Computed values

At the r2SCAN+rVV10 level, Rb2Hg3Te2 [C2/m] shows a unit cell volume (Z = 2) of 467.7 Å³.

At the SevenNet-l3i5 (machine-learned potential) level, MgK₂ZnF₆ [Fm3̄m, #225] shows a unit cell volume of 548.1 Å³ and a number of formula units Z of 4.

According to PBE, hafnium zirconate (HfZrO₄) [Cmmm, #65] has a unit cell volume of 153.0 Å³ and a number of atoms in the cell of 12.

According to PBEsol, TiTaMo2 [Imm2] has a unit cell volume (Z = 2) of 127.4 Å³ and a volume per atom of 15.93 Å³.

At the SCAN+rVV10 level, Ga₄NAs₂P [P3m1, #156] shows a unit cell volume (Z = 1) of 152.3 Å³ and a volume per atom of 19.04 Å³.

According to PBE, SnSiO₄ [P3̄m1, #164] has a unit cell volume of 268.1 Å³ and a number of atoms in the cell of 12.

According to HSE06, KTlSe [F4̄3m, #216] has a unit cell volume of 2368 Å³, a number of formula units Z of 16 and a volume per atom of 49.33 Å³.

At the PET-OMAD-S (machine-learned potential) level, In₂AlGa₂P₄As [Cm, #8] shows a unit cell volume (20 atoms) of 452.7 Å³.

According to WC, titanium(IV) oxide (TiO₂) [Fd3̄m, #227] has a unit cell volume of 579.1 Å³, a number of formula units Z of 8 and a volume per atom of 24.13 Å³.

According to HSE06, Mg4Cu3In [P4/mmm] has a unit cell volume of 139.2 Å³, a number of atoms in the cell of 8 and a volume per atom of 17.41 Å³.

According to r2SCAN+rVV10, CuInHfSe3 [Cmcm] has a unit cell volume (24 atoms) of 543.4 Å³.

According to r2SCAN, CsSmSe₂ [P6₃/mmc, #194] has a unit cell volume (8 atoms) of 271.4 Å³ and a volume per atom of 33.92 Å³.

At the MS-PBEl level, A15 Nb₃Te shows a unit cell volume (8 atoms) of 144.8 Å³.

According to r2SCAN, Ti₄Co₄Ge₇ [I4/mmm, #139] has a unit cell volume (60 atoms) of 823.8 Å³.

At the PBEsol level, CaMg₂Bi₂ [P3̄m1, #164] shows a unit cell volume (5 atoms) of 147.2 Å³.

According to r2SCAN, Zn3Ga3Al [R-3] has a unit cell volume (hexagonal axes) of 668.2 Å³ and a number of atoms in the cell of 42.

At the r2SCAN level, Na₃MoH₈ [I4̄2m, #121] shows a unit cell volume (Z = 2) of 249.1 Å³.

At the r2SCAN level, LiZn₃Ga [P2₁/m, #11] shows a unit cell volume of 147.2 Å³ and a number of formula units Z of 2.

At the r2SCAN level, Ba₂Nb₅O₈ [P4/mmm, #123] shows a unit cell volume (15 atoms) of 211.2 Å³.

At the r2SCAN+U level, Mg₆MnVO₈ [Fm3̄m, #225] shows a unit cell volume (64 atoms) of 618.9 Å³.

At the MACE-MPA-0 (machine-learned potential) level, LaSrSb₂As₂ [Amm2, #38] shows a unit cell volume of 342.2 Å³, a number of formula units Z of 2 and a volume per atom of 28.52 Å³.

According to GFN1-xTB (tight binding), Si₇C [Pmm2, #25] has a unit cell volume (Z = 1) of 150.4 Å³ and a volume per atom of 18.80 Å³.

At the r2SCAN+rVV10 level, K2MgBr4 [I4/mmm] shows a unit cell volume (Z = 2) of 444.5 Å³.

At the r2SCAN+U level, CuZn2(AsO4)2 [P-1] shows a unit cell volume (Z = 1) of 155.9 Å³.